formula & space group & functional & result \\
\hline
NiCoFe3 & Cmcm & SOGGA & unit-cell volume 216.5 Å³; number of formula units Z 4; volume per atom 10.82 Å³ \\
CuGeAl2Se5 & P3m1 & LDA & unit cell volume 176.1 Å³; number of formula units Z 1 \\
Nb2CP2 & C2/m & r2SCAN+D3(BJ) & cell volume (10 atoms) 137.6 Å³ \\
Mg2Cu3As & R-3m & PBEsol & unit cell volume (hexagonal axes, 18 atoms) 263.8 Å³ \\
Fe3Sr2O5 & Cmmm & PET-OMat-S (machine-learned potential) & volume of the unit cell (20 atoms) 289.4 Å³ \\
MoSnS4 & P2/m & vdW-DF & volume of the unit cell (6 atoms) 141.6 Å³ \\
Al4GaCu5 & P4/mmm & r2SCAN & unit cell volume 131.0 Å³; number of formula units Z 1 \\
Ni3Fe2GeO8 & R3m & r2SCAN & unit-cell volume (hexagonal axes) 423.8 Å³; number of formula units Z 3 \\
Al5PtLa & P4/mmm & r2SCAN & unit cell volume (Z = 1) 136.4 Å³ \\
NbCaNO2 & I4/mcm & r2SCAN & unit-cell volume 244.1 Å³; number of formula units Z 4 \\
ThIrAl & P-62m & PBEsol & unit-cell volume 181.2 Å³; number of atoms in the cell 9 \\
AlYO3 & Imma & PBEsol & conventional cell volume 202.8 Å³; number of atoms in the cell 20 \\